First-principles data

ordered WSe0.5S1.5 [Pm] / DFT (r2SCAN) / hole Fröhlich mass: 0.71 m_e / Frohlich mass (electron): 0.57 m_e
AgInSnS4 [Imma] / DFT (r2SCAN) / hole Fröhlich mass: 0.98 m_e / Frohlich mass (electron): 0.17 m_e
In3AlSb4 [I-42m] / DFT (r2SCAN) / hole Fröhlich mass: 0.27 m_e / Frohlich mass (electron): 0.039 m_e